Computed values

glassy Zr51Ca28Ti16P5 (at.%) was studied in DFT (r2SCAN) (remark: a learned potential made the glass; the alloy has partly unmixed; this method failed its lab check), where its sum of electronic and vibrational thermal conductivities at room temperature equals 4.07 W/mK, its k_e (T = 300 K) equals 3.61 W/mK and its κ_lat at room temperature equals 0.46 W/mK.

Within DFT (r2SCAN), amorphous Mg70Zn27Ag3 (remark: a learned potential made the glass; this method failed its lab check) is found to have a sum of electronic and vibrational thermal conductivities at room temperature of 15.9 W/mK, a k_e (T = 300 K) of 15.4 W/mK and a κ_lat at room temperature of 0.51 W/mK.